crystal	space group	theory	ratio of the lowest phonon gap's upper edge to its lower (1 if there is no gap) by r2SCAN	zero-point energy by r2SCAN [meV per atom]	vibrational entropy at 298 K by r2SCAN [J/(mol K)]
AgCu2AsS4	I-42m	r2SCAN, harmonic	1.08	34.6	272.0